DFT results

monoclinic MnSrN2 (P21/c) / r2SCAN shifted to the HSE06 gap / calculated absorption onset energy minus bandgap 0.17 eV / E_onset (direct absorption, α = 10/μm) 1.25 eV / direct absorption coefficient at 589 nm 35 per μm / maximum theoretical PV efficiency for a 0.5-micrometer-thick absorber (direct absorption only) 27.3 %
hexagonal WCoLa3O6S3 (P63/m) / r2SCAN shifted to the HSE06 gap / calculated absorption onset energy minus bandgap 0.09 eV / E_onset (direct absorption, α = 10/μm) 2.15 eV / direct absorption coefficient at 589 nm 4.2 per μm / maximum theoretical PV efficiency for a 0.5-micrometer-thick absorber (direct absorption only) 20.5 %
monoclinic NbCaO2N (P21/c) / r2SCAN shifted to the HSE06 gap / calculated absorption onset energy minus bandgap 0.12 eV / E_onset (direct absorption, α = 10/μm) 2.47 eV / direct absorption coefficient at 589 nm 3.6 per μm / maximum theoretical PV efficiency for a 0.5-micrometer-thick absorber (direct absorption only) 23.2 %
monoclinic VIrSrO6 (C2) / r2SCAN shifted to the HSE06 gap / calculated absorption onset energy minus bandgap 0.01 eV / E_onset (direct absorption, α = 10/μm) 2.23 eV / direct absorption coefficient at 589 nm 5.1 per μm / maximum theoretical PV efficiency for a 0.5-micrometer-thick absorber (direct absorption only) 25.1 %
Ba2PuO3 (Cmc21) / r2SCAN shifted to the HSE06 gap / calculated absorption onset energy minus bandgap 0.27 eV / E_onset (direct absorption, α = 10/μm) 1.56 eV / direct absorption coefficient at 589 nm 22 per μm / maximum theoretical PV efficiency for a 0.5-micrometer-thick absorber (direct absorption only) 24.3 %
monoclinic Mn3MgCuO8 (Cm) / r2SCAN+U shifted to the HSE06 gap / calculated absorption onset energy minus bandgap 0.36 eV / E_onset (direct absorption, α = 10/μm) 4.11 eV / direct absorption coefficient at 589 nm 0.00 per μm / maximum theoretical PV efficiency for a 0.5-micrometer-thick absorber (direct absorption only) 6.5 %
PtGe2Te2Se2 (C2/m) / r2SCAN+rVV10 shifted to the HSE06 gap / calculated absorption onset energy minus bandgap 0.13 eV / E_onset (direct absorption, α = 10/μm) 1.27 eV / direct absorption coefficient at 589 nm 61 per μm / maximum theoretical PV efficiency for a 0.5-micrometer-thick absorber (direct absorption only) 10.3 %
Na3NiSc2O6 (C2/m) / r2SCAN+U shifted to the HSE06 gap / calculated absorption onset energy minus bandgap 0.04 eV / E_onset (direct absorption, α = 10/μm) 2.84 eV / direct absorption coefficient at 589 nm 0.00 per μm / maximum theoretical PV efficiency for a 0.5-micrometer-thick absorber (direct absorption only) 8.8 %
orthorhombic V2O3F (Amm2) / r2SCAN+U shifted to the HSE06 gap / calculated absorption onset energy minus bandgap 0.07 eV / E_onset (direct absorption, α = 10/μm) 2.20 eV / direct absorption coefficient at 589 nm 2.9 per μm / maximum theoretical PV efficiency for a 0.5-micrometer-thick absorber (direct absorption only) 20.5 %
CaCeAg2Cl8 (P2/m) / r2SCAN+rVV10 shifted to the HSE06 gap / calculated absorption onset energy minus bandgap 0.02 eV / E_onset (direct absorption, α = 10/μm) 1.69 eV / direct absorption coefficient at 589 nm 17 per μm / maximum theoretical PV efficiency for a 0.5-micrometer-thick absorber (direct absorption only) 31.8 %
Ag7TaS6 (Pc) / r2SCAN shifted to the HSE06 gap / calculated absorption onset energy minus bandgap 0.24 eV / E_onset (direct absorption, α = 10/μm) 2.63 eV / direct absorption coefficient at 589 nm 1.4 per μm / maximum theoretical PV efficiency for a 0.5-micrometer-thick absorber (direct absorption only) 22.3 %
monoclinic GaTlS2 / r2SCAN+rVV10 shifted to the HSE06 gap / calculated absorption onset energy minus bandgap 0.69 eV / E_onset (direct absorption, α = 10/μm) 3.62 eV / direct absorption coefficient at 589 nm 0.00 per μm / maximum theoretical PV efficiency for a 0.5-micrometer-thick absorber (direct absorption only) 4.3 %
tetragonal TcRb2I5Br (I4mm) / r2SCAN+rVV10 shifted to the HSE06 gap / calculated absorption onset energy minus bandgap 0.25 eV / E_onset (direct absorption, α = 10/μm) 2.31 eV / direct absorption coefficient at 589 nm 1.7 per μm / maximum theoretical PV efficiency for a 0.5-micrometer-thick absorber (direct absorption only) 22.2 %
IrH2F6 (P21/c) / r2SCAN+rVV10 shifted to the HSE06 gap / calculated absorption onset energy minus bandgap 0.00 eV / direct absorption coefficient at 589 nm 0.00 per μm / maximum theoretical PV efficiency for a 0.5-micrometer-thick absorber (direct absorption only) 8.7 %
tetragonal BiInIr2Nb2 (I-42d) / r2SCAN shifted to the HSE06 gap+SOC / calculated absorption onset energy minus bandgap 0.44 eV / E_onset (direct absorption, α = 10/μm) 1.88 eV / direct absorption coefficient at 589 nm 28 per μm / maximum theoretical PV efficiency for a 0.5-micrometer-thick absorber (direct absorption only) 22.2 %
K2Ni2CoO6 (C2/m) / r2SCAN+U shifted to the HSE06 gap / calculated absorption onset energy minus bandgap 0.07 eV / E_onset (direct absorption, α = 10/μm) 2.77 eV / direct absorption coefficient at 589 nm 0.00 per μm / maximum theoretical PV efficiency for a 0.5-micrometer-thick absorber (direct absorption only) 16.7 %
CaMg2P2 (P-3m1) / r2SCAN shifted to the HSE06 gap / calculated absorption onset energy minus bandgap 1.12 eV / E_onset (direct absorption, α = 10/μm) 3.37 eV / direct absorption coefficient at 589 nm 0.00 per μm / maximum theoretical PV efficiency for a 0.5-micrometer-thick absorber (direct absorption only) 1.6 %
trigonal Ta3SeBr7 (P3m1) / r2SCAN+rVV10 shifted to the HSE06 gap / calculated absorption onset energy minus bandgap 0.00 eV / E_onset (direct absorption, α = 10/μm) 1.88 eV / direct absorption coefficient at 589 nm 4.6 per μm / maximum theoretical PV efficiency for a 0.5-micrometer-thick absorber (direct absorption only) 29.5 %
Pb3CrO6 (Cmc21) / r2SCAN+rVV10 shifted to the HSE06 gap / calculated absorption onset energy minus bandgap 0.07 eV / E_onset (direct absorption, α = 10/μm) 2.57 eV / direct absorption coefficient at 589 nm 0.00 per μm / maximum theoretical PV efficiency for a 0.5-micrometer-thick absorber (direct absorption only) 15.7 %
triclinic C17H19ClN2Ti (P-1) / r2SCAN+rVV10 shifted to the HSE06 gap / calculated absorption onset energy minus bandgap 0.23 eV / E_onset (direct absorption, α = 10/μm) 3.31 eV / direct absorption coefficient at 589 nm 0.00 per μm / maximum theoretical PV efficiency for a 0.5-micrometer-thick absorber (direct absorption only) 4.7 %
tetragonal NbGaMnO6 (P42nm) / r2SCAN+U shifted to the HSE06 gap / calculated absorption onset energy minus bandgap 0.86 eV / E_onset (direct absorption, α = 10/μm) 3.71 eV / direct absorption coefficient at 589 nm 0.00 per μm / maximum theoretical PV efficiency for a 0.5-micrometer-thick absorber (direct absorption only) 2.9 %
rhombohedral PrFrTe2 (R-3m) / r2SCAN+rVV10 shifted to the HSE06 gap (remark: 4f levels left out) / calculated absorption onset energy minus bandgap 0.69 eV / E_onset (direct absorption, α = 10/μm) 2.67 eV / direct absorption coefficient at 589 nm 0.00 per μm / maximum theoretical PV efficiency for a 0.5-micrometer-thick absorber (direct absorption only) 7.5 %
SrGeP2 (C2/c) / r2SCAN shifted to the HSE06 gap / calculated absorption onset energy minus bandgap 0.41 eV / E_onset (direct absorption, α = 10/μm) 2.56 eV / direct absorption coefficient at 589 nm 2.1 per μm / maximum theoretical PV efficiency for a 0.5-micrometer-thick absorber (direct absorption only) 18.9 %
orthorhombic K2AsTe2 (Pnma) / r2SCAN+rVV10 shifted to the HSE06 gap / calculated absorption onset energy minus bandgap 0.10 eV / E_onset (direct absorption, α = 10/μm) 2.72 eV / direct absorption coefficient at 589 nm 5.7 per μm / maximum theoretical PV efficiency for a 0.5-micrometer-thick absorber (direct absorption only) 25.2 %